formula & space group & method & conduction-band effective mass [m₀] \\
\hline
Sm$_{3}$InS$_{6}$ & Pnnm & r2SCAN & 0.56 \\